Computed values

According to r2SCAN, Pd<sub>4</sub>Au<sub>3</sub>In<sub>4</sub> (space group #71) has a N(E<sub>F</sub>) with SOC of 0.29 per eV per atom.
At the r2SCAN level, Sc<sub>3</sub>Zr<sub>3</sub>RuBi<sub>2</sub> (space group #189) shows a N(E<sub>F</sub>) with SOC of 1.17 per eV per atom.
According to r2SCAN+rVV10, ZnGaSb2 (space group I-42d) has a N(E<sub>F</sub>) with SOC of 0.49 per eV per atom.
According to r2SCAN, Hf<sub>6</sub>N (space group #163) has a N(E<sub>F</sub>) with SOC of 0.68 per eV per atom and an E<sub>coh</sub> (SOC) of 6.46 eV per atom.
According to r2SCAN, Nb<sub>12</sub>GaSn<sub>3</sub> (space group #47) has a N(E<sub>F</sub>) with SOC of 1.47 per eV per atom.
At the r2SCAN level, PuPd<sub>2</sub>Si<sub>2</sub> (space group #139) shows a N(E<sub>F</sub>) with SOC of 0.67 per eV per atom.
According to r2SCAN, HfTaCo<sub>2</sub>H<sub>6</sub> (space group #38) has a N(E<sub>F</sub>) with SOC of 0.23 per eV per atom and an E<sub>coh</sub> (SOC) of 3.91 eV per atom.
According to r2SCAN, La2Rh3IrAs4 (space group P-4m2) has a N(E<sub>F</sub>) with SOC of 0.55 per eV per atom.
According to r2SCAN, ScHf<sub>2</sub>Ni<sub>9</sub> (space group #123) has a N(E<sub>F</sub>) with SOC of 0.39 per eV per atom and an E<sub>coh</sub> (SOC) of 5.22 eV per atom.
At the r2SCAN level, Ba<sub>5</sub>In<sub>2</sub>Al<sub>3</sub>Sn (space group #187) shows a N(E<sub>F</sub>) with SOC of 0.37 per eV per atom.
At the r2SCAN level, MgRu<sub>2</sub>Sn<sub>2</sub> (space group #127) shows a N(E<sub>F</sub>) with SOC of 0.36 per eV per atom.
At the r2SCAN level, AcAmN<sub>2</sub> (space group #166) shows a N(E<sub>F</sub>) with SOC of 0.83 per eV per atom.
At the r2SCAN+rVV10 level, K<sub>2</sub>BaHgAs<sub>2</sub> (space group #26) shows a N(E<sub>F</sub>) with SOC of 0.01 per eV per atom.
At the r2SCAN level, Hf<sub>3</sub>FeZn<sub>2</sub> (space group #65) shows a N(E<sub>F</sub>) with SOC of 0.54 per eV per atom and an E<sub>coh</sub> (SOC) of 4.48 eV per atom.
According to r2SCAN, Ba<sub>2</sub>SrSbO<sub>6</sub> (space group #148) has a N(E<sub>F</sub>) with SOC of 0.58 per eV per atom.
According to r2SCAN, Ca<sub>3</sub>La<sub>2</sub>Ir<sub>3</sub>O<sub>14</sub> (space group #12) has a N(E<sub>F</sub>) with SOC of 0.17 per eV per atom and an E<sub>coh</sub> (SOC) of 5.55 eV per atom.